Computed values

* NbRuO₄ in Cmmm, orthorhombic: DFT-LDA volume of the conventional unit cell 129.2 Å³, number of formula units Z 2
* Co₃In₂Ge in Cmmm, orthorhombic: vdW-DF2 volume of the conventional unit cell 191.9 Å³, number of formula units Z 2
* Sr2HfNbO6 in I4/m: MACE-MPA-0 (machine-learned potential) volume of the conventional unit cell 275.5 Å³, number of formula units Z 2
* NbMo₃Co₄Si₄ in Pm, monoclinic: HSE06 hybrid DFT volume of the conventional unit cell 148.5 Å³, number of formula units Z 1
* Fe₂CrTcO₆ in P1, triclinic: r2SCAN+U volume of the conventional unit cell 104.2 Å³, number of formula units Z 1
* HgSn3 in P63/mmc: DFT (PBEsol) volume of the conventional unit cell 204.2 Å³, number of atoms in the cell 8
* InGaPAs in P3m1, trigonal: PET-OMat-S (machine-learned potential) volume of the conventional unit cell (4 atoms) 100.6 Å³
* Nb₄Se₃S₅ in Cm, monoclinic: r2SCAN+D3(BJ) volume of the conventional unit cell 488.9 Å³, number of atoms in the cell 24
* Li₃Np₃TiS₈ in R3̄m, rhombohedral: r2SCAN meta-GGA volume of the conventional unit cell (hexagonal axes, 45 atoms) 976.1 Å³
* Na₂WReO₆ in Fm3̄m, cubic: r2SCAN meta-GGA volume of the conventional unit cell 462.4 Å³, number of formula units Z 4
* Mg₃Mn₂N₄ in Pmmn, orthorhombic: r2SCAN meta-GGA volume of the conventional unit cell (Z = 2) 188.1 Å³, volume per atom 10.45 Å³
* AuCu₃O₂ in P2, monoclinic: LDA+U volume of the conventional unit cell 158.2 Å³, number of atoms in the cell 12
* AlGa₃O₆ in Cm, monoclinic: AM05 volume of the conventional unit cell 207.2 Å³, number of formula units Z 2
* TiWAl₄ in Fdd2, orthorhombic: DFT (PBEsol) volume of the conventional unit cell (Z = 8) 879.8 Å³
* CdHgAsCl in P3m1, trigonal: DFT-LDA volume of the conventional unit cell (4 atoms) 112.2 Å³, volume per atom 28.06 Å³
* Sn₁₃C in I4̄m2, tetragonal: PET-OMat-S (machine-learned potential) volume of the conventional unit cell (Z = 2) 931.6 Å³, volume per atom 33.27 Å³
* SnTiO₂ in P6̄, hexagonal: DFT (PBE) volume of the conventional unit cell (12 atoms) 175.9 Å³
* CuHgSe2 in I-42d: HSE06 hybrid DFT volume of the conventional unit cell 391.4 Å³, number of atoms in the cell 16
* La2SnSb in Cmcm: r2SCAN+rVV10 volume of the conventional unit cell 536.3 Å³, number of formula units Z 4, volume per atom 33.52 Å³
* AuAg4In in Pm: PET-OMat-S (machine-learned potential) volume of the conventional unit cell 111.9 Å³, number of atoms in the cell 6, volume per atom 18.66 Å³
* vigezzite (CaNb₂O₆): r2SCAN meta-GGA volume of the conventional unit cell (36 atoms) 446.8 Å³
* TiRuRhAl in F-43m: DFT (PBEsol) volume of the conventional unit cell (16 atoms) 218.4 Å³
* LiNiPO4 in Pnma: PBE+U volume of the conventional unit cell (28 atoms) 287.6 Å³
* CuAg₂C₃N₃S₃ in Cm, monoclinic: SevenNet-0 (machine-learned potential) volume of the conventional unit cell 512.0 Å³, number of formula units Z 2